| compound | symmetry | case | functional | δ(Ru) relative to metallic Ru [mm/s] | Mössbauer quadrupole coupling of ruthenium [mm/s] | zz component of the Ru electric-field-gradient tensor in its principal axis system [×10²¹ V/m²] | (V_xx − V_yy)/V_zz at the Ru site |
|---|---|---|---|---|---|---|---|
| La₄Pd₂Ru | C2/m | ruthenium-99 Mössbauer spectra | DFT-r2SCAN | 0.40 | 0.47 | 6.02 | 0.12 |
| Na3LiRuO5 | P-1 | 99Ru Mössbauer spectrum | DFT-r2SCAN | 0.31 | 0.79 | 10.2 | 0.74 |